Simulation summary

Crystal	Symmetry	System	Theory	Remark	Result
Sr3Te2S	I4/mmm	vacant sulfur site (Va_S)	r2SCAN+rVV10 with HSE06 band edges	further charges may be stable	zero-phonon line for electron capture in charge state +2 1.29 eV; Franck–Condon relaxation energy on electron trapping by the +2 charge state 0.47 eV; avg. phonon energy (e⁻ capture at q = +2) 16 meV; S (Huang–Rhys, lower bound) for e⁻ capture at q = +2 29.1; classical CC-diagram barrier to nonradiative electron trapping by a defect of charge +2 0.37 eV; peak photon energy emitted if electron capture by the +2 charge state is radiative 0.83 eV
fergusonite LaNbO4	C2/c	interstitial oxygen (O_i)	r2SCAN with HSE06 band edges	further charges may be stable	zero-phonon line for electron capture in charge state 0 2.83 eV; Franck–Condon relaxation energy on electron trapping by the 0 charge state 2.53 eV
MgCd3Te4	I-42m	Te on Cd's site, site 4d at 0 0.5 0.25	r2SCAN+rVV10 with HSE06 band edges	-	zero-phonon line for electron capture in charge state +1 1.43 eV; Franck–Condon relaxation energy on electron trapping by the +1 charge state 0.48 eV; avg. phonon energy (e⁻ capture at q = +1) 15 meV; S (Huang–Rhys, lower bound) for e⁻ capture at q = +1 31.0; classical CC-diagram barrier to nonradiative electron trapping by a defect of charge +1 0.47 eV; peak photon energy emitted if electron capture by the +1 charge state is radiative 0.95 eV
BaAl2(P2O7)2	P-1	vacant oxygen site (Va_O), 2i site at (0.07, 0.68, 0.26)	r2SCAN with HSE06 band edges	-	zero-phonon line for electron capture in charge state +1 4.96 eV; Franck–Condon relaxation energy on electron trapping by the +1 charge state 2.02 eV; avg. phonon energy (e⁻ capture at q = +1) 87 meV; S (Huang–Rhys, lower bound) for e⁻ capture at q = +1 23.3; classical CC-diagram barrier to nonradiative electron trapping by a defect of charge +1 1.08 eV; peak photon energy emitted if electron capture by the +1 charge state is radiative 2.95 eV
Sc2TeO6	P42/mnm	fluorine on the oxygen site (F_O), Wyckoff 4f, x = 0.29, y = 0.29, z = 0	r2SCAN with HSE06 band edges	-	ZPL energy for hole capture by the -1 charge state 2.73 eV; relaxation energy E_rel (hole capture, initial charge -1) 1.08 eV; mean phonon energy Eph for capture of a hole by the -1 charge state 72 meV; Huang–Rhys factor (lower bound) for hole capture in the -1 charge state 15.0; classical energy barrier for hole capture by multiphonon emission at charge -1 0.63 eV; Eem (radiative h⁺ capture, initial charge -1) 1.65 eV
Mg4HgS5	R3m	Hg on S's site, site 3a at 0 0 0.95	r2SCAN with HSE06 band edges	further charges may be stable	zero-phonon line for electron capture in charge state +1 1.37 eV; Franck–Condon relaxation energy on electron trapping by the +1 charge state 0.58 eV; avg. phonon energy (e⁻ capture at q = +1) 23 meV; classical CC-diagram barrier to nonradiative electron trapping by a defect of charge +1 0.27 eV; peak photon energy emitted if electron capture by the +1 charge state is radiative 0.79 eV; luminescence band width at 300 K for capture of an electron by the defect with charge +1 0.42 eV
GaN	-	interstitial tungsten atom (W_i)	hybrid DFT (HSE06)	further charges may be stable	zero-phonon line for electron capture in charge state +3 1.70 eV; luminescence band width at 300 K for capture of an electron by the defect with charge +3 0.60 eV
SrYF5	C2/c	Y on Sr's site	r2SCAN with HSE06 band edges	-	ZPL energy for hole capture by the 0 charge state 8.24 eV; relaxation energy E_rel (hole capture, initial charge 0) 2.20 eV; mean phonon energy Eph for capture of a hole by the 0 charge state 35 meV; Huang–Rhys factor (lower bound) for hole capture in the 0 charge state 63.4; classical energy barrier for hole capture by multiphonon emission at charge 0 4.14 eV; Eem (radiative h⁺ capture, initial charge 0) 6.04 eV